{"compound": "SnZn2GeN4", "space_group": "Pc", "system": "(210) facet", "method": "r²SCAN+rVV10", "remark": "may be polar", "E_surf [J m-2]": 1.92}
{"compound": "Ga3Co2", "space_group": "P-3m1", "system": "(10-10) facet, outermost layer half a layer of Ga, subsurface CoGa", "method": "DFT (r2SCAN)", "E_surf [J m-2]": 1.43}
{"compound": "Sn2Al2Co3", "space_group": "Immm", "system": "(114) facet", "method": "DFT (r2SCAN)", "E_surf [J m-2]": 1.33}
{"compound": "RuKO3", "space_group": "R-3m", "system": "(10-11) facet, t_film = 17.9 Å", "method": "DFT-PBEsol", "E_surf [J m-2]": 0.47}